DFT results

When CsAg3S2 (space group P-3m1) (temperature: 900, bands: hse06, carriers: holes, doping: 19) is calculated with strained cells' levels (r2SCAN, without spin-orbit coupling), the hole deformation potential Ξh is 1.2 eV.